Simulation summary

Bi4Te3 (C2/m, no. 12) by SG4 -> cell volume V (14 atoms) 465.7 Å³
BaSr2CaS4 (Cmmm) by GAM -> cell volume V 455.4 Å³, number of atoms in the cell 16
wurtzite CdSe (P6_3mc, no. 186) by DFT (PBE) -> cell volume V (4 atoms) 120.1 Å³
scheelite-type BaMoO4 (I4_1/a, no. 88) by DFT (PBEsol) -> cell volume V 393.8 Å³, number of formula units Z 4